First-principles data

Formula	Symmetry	Theory	Result
TaTi3Si3Ge	Pm	LDA	volume of the conventional unit cell 116.9 Å³; number of formula units Z 1
rock-salt VO	Fm-3m	r2SCANh	volume of the conventional unit cell (8 atoms) 78.56 Å³